DFT results

formula	symmetry	theory	cell volume V (8 atoms) [Å³]
HfTaWMo	Cmm2	r²SCAN+SOC	139.5